Simulation summary

triclinic ordered GeSe₀.₂₅S₀.₇₅ (No. 2), Se vacancy defect, growth conditions giving the lowest defect formation energy by r²SCAN+rVV10 with HSE06 band edges (remark: further charges may be stable) → formation energy with Fermi level at valence band top (charge +2) 0.89 eV, formation energy with Fermi level at valence band top (charge +1) 1.40 eV, formation energy with Fermi level at valence band top (charge 0) 1.75 eV, formation energy with Fermi level at valence band top (charge -1) 2.80 eV, formation energy with Fermi level at valence band top (charge -2) 3.88 eV
W2(PO4)3 (R-3) by r²SCAN+U → largest spin moment within a sphere 0.97 μB
YBiMg2O6 (R3) by DFT (r2SCAN) → bulk over shear modulus 1.79, longitudinal sound speed 6.18 km/s, transverse sound speed 3.50 km/s, mean sound speed 3.89 km/s, Debye temperature 503 K, minimum lattice thermal conductivity 1.4 W/(m K)
trigonal LaMgIr₂Ga₂ (No. 164) by DFT (r2SCAN) → absorption of a small sphere in water (400 to 700 nm) 17 μm²/μm³, absorption of a small sphere in water (700 to 1350 nm) 5.4 μm²/μm³